Calculations on KInTe2 (I4/mcm) with phonons at Γ and the response to a field (r2SCAN+rVV10) yield an AMSET input static dielectric constant ε0 of 10.5 and an effective PO phonon energy ħω_PO of 20 meV.
With r2SCAN+rVV10, we obtain for Ca(XeF2)4(AsF6)2 (P21) an effective mass of electrons of 2.40 m₀.
With r2SCAN+U, we obtain for FeCrO4F (C2/c) an E above hull of 0.0 meV/atom and a mass density of 3.43 g/cm³.
With PBEsol, we obtain for Cs2TeO4 (I4/mmm) a wavenumber of the lowest-lying optical phonon at the Brillouin zone centre (negative if imaginary) of 75.38 cm⁻¹, an average ε∞ of 4.192, a mean long-wavelength refractive index of 2.047 and a Δn (ne − no) of -0.229.
With r²SCAN, we obtain for NbTaV (Imma) a wavenumber of the lowest-lying optical phonon at the Brillouin zone centre (negative if imaginary) of 97.63 cm⁻¹.
Calculations on interstitial Sc (Sc(i)) in Y3ScO6 (Ia-3) (in the growth environment that most promotes this defect) with r2SCAN with HSE06 band edges yield a formation energy ΔEf with the Fermi level at the center of the bandgap of -1.38 eV.
Calculations on galena (PbS) (Fm-3m) with rev-vdW-DF2 yield a net magnetization of 0.00 μB/atom.
Calculations on C16H16BLiO20 (I-4) with r2SCAN+rVV10 yield an E above hull of 187 meV/atom, an atomisation energy per atom of 5.05 eV per atom and a mass density of 1.70 g/cm³.
Calculations on BaCaAg17 (R3m) with r²SCAN yield a density of states at the Fermi level of 0.25 per eV per atom.
Calculations on rhombohedral Th2Fe7 with r²SCAN yield a theoretical energy gap including spin-orbit interaction of 0.00 eV.
With r2SCAN+rVV10, we obtain for Ca3In2As4 (Pnnm) (at 300 K) a median MFP of heat-carrying phonons of 23 nm, a median heat-carrier speed of 2.3 km s⁻¹ and a median lifetime of heat-carrying phonons of 9.3 ps.
Calculations on KC2N2I (C2/m) with r2SCAN+rVV10 yield an E above hull of 639 meV/atom, an atomisation energy per atom of 4.51 eV per atom, a mass density of 2.55 g/cm³ and a DFT+SOC formation energy of 0.061 eV per atom.
With r2SCAN+U, we obtain for Rb2WCl2F4 (C2/m) an effective mass of holes in the b direction of 10 m₀ and a hole effective mass along the c axis of 35 m₀.
Calculations on CsYSeS (P6_3mc) with r2SCAN with spin–orbit coupling yield an Eg (r2SCAN+SOC) of 2.22 eV.
With r2SCAN+rVV10, we obtain for 121Sb Mössbauer spectroscopy of La6Bi3Sb2Se (C2/m) a Sb isomer shift δ (vs. InSb) of 1.09 mm/s, a Sb quadrupole coupling constant of -0.50 mm/s, a Vzz(Sb) of 1.15 ×10²¹ V/m² and a η of the EFG at Sb of 0.73.
With r²SCAN, we obtain for Ca2CoIr3Ge4 (P-4m2) a density of states at the Fermi level of 0.43 per eV per atom.